Calculated properties

We ran r2SCAN shifted to the HSE06 gap on NaTlHgF6 in P42nm and found that its refractive index at long wavelengths is 1.59, its electronic permittivity is 2.53, its refractive index at 589 nm is 1.61, its birefringence at long wavelengths is 0.030, its birefringence at 589 nm is 0.030 and its Abbe number is 32.

Measurements on TeI (α, P-1) find an electronic permittivity of 12. When β-TeI is calculated with r2SCAN shifted to the HSE06 gap+SOC, the refractive index at long wavelengths is 3.49, the electronic permittivity is 12.2, the refractive index at 589 nm is 4.60, the birefringence at long wavelengths is 0.575, the birefringence at 589 nm is 1.467 and the onset of direct absorption at 1 per μm is 1.39 eV.

We ran r2SCAN+rVV10 shifted to the HSE06 gap on CsNi2Se3 in #164 and found that its refractive index at long wavelengths is 3.26, its electronic permittivity is 10.6, its refractive index at 589 nm is 3.44, its birefringence at long wavelengths is 1.041, its birefringence at 589 nm is 0.994 and its onset of direct absorption at 1 per μm is 1.23 eV.

When BaLaAgSe2S in #63 is calculated with r2SCAN+rVV10 shifted to the HSE06 gap, the refractive index at long wavelengths is 2.51, the electronic permittivity is 6.31, the refractive index at 589 nm is 2.69, the birefringence at long wavelengths is 0.050, the birefringence at 589 nm is 0.056 and the onset of direct absorption at 1 per μm is 2.89 eV.

We ran r2SCAN+rVV10 shifted to the HSE06 gap on KAmGeS4 in #4 and found that its refractive index at long wavelengths is 2.21, its electronic permittivity is 4.89, its refractive index at 589 nm is 2.49, its birefringence at long wavelengths is 0.150, its birefringence at 589 nm is 0.359 and its onset of direct absorption at 1 per μm is 2.08 eV.

We ran r2SCAN shifted to the HSE06 gap on Rb2KIrF6 in Fm-3m and found that its refractive index at long wavelengths is 1.50, its electronic permittivity is 2.26, its refractive index at 589 nm is 1.51, its Abbe number is 80, its onset of direct absorption at 1 per μm is 8.31 eV and its computed onset above band gap is 3.59 eV.

When Cs4RbCuO2Se in #123 is calculated with r2SCAN+rVV10 shifted to the HSE06 gap, the refractive index at long wavelengths is 1.83, the electronic permittivity is 3.37, the refractive index at 589 nm is 1.91, the birefringence at long wavelengths is 0.012, the birefringence at 589 nm is 0.024 and the onset of direct absorption at 1 per μm is 2.71 eV.

We ran r2SCAN+U shifted to the HSE06 gap on Na2CdUCl8 in P2/m and found that its refractive index at long wavelengths is 1.71, its electronic permittivity is 2.93, its refractive index at 589 nm is 1.74, its birefringence at long wavelengths is 0.060, its birefringence at 589 nm is 0.066 and its Abbe number is 35.

When CuBe2GaTe4 in #121 is calculated with r2SCAN+rVV10 shifted to the HSE06 gap, the refractive index at long wavelengths is 2.85, the electronic permittivity is 8.10, the refractive index at 589 nm is 3.19, the birefringence at long wavelengths is 0.003, the birefringence at 589 nm is 0.043 and the onset of direct absorption at 1 per μm is 2.36 eV.

We ran r2SCAN+rVV10 shifted to the HSE06 gap on Rb2LiIrCl6 in P-3m1 and found that its refractive index at long wavelengths is 1.81, its electronic permittivity is 3.28, its refractive index at 589 nm is 1.85, its birefringence at long wavelengths is 0.006, its birefringence at 589 nm is 0.006 and its Abbe number is 33.

When V2O3 in #2 is calculated with r2SCAN+U shifted to the HSE06 gap, the refractive index at long wavelengths is 2.33, the electronic permittivity is 5.44, the refractive index at 589 nm is 2.55, the birefringence at long wavelengths is 0.299, the birefringence at 589 nm is 0.514 and the onset of direct absorption at 1 per μm is 2.46 eV.

We ran r2SCAN+rVV10 shifted to the HSE06 gap on CeZrSe4 in #12 and found that its refractive index at long wavelengths is 2.90, its electronic permittivity is 8.43, its refractive index at 589 nm is 3.60, its birefringence at long wavelengths is 0.481, its birefringence at 589 nm is 0.798 and its onset of direct absorption at 1 per μm is 1.92 eV.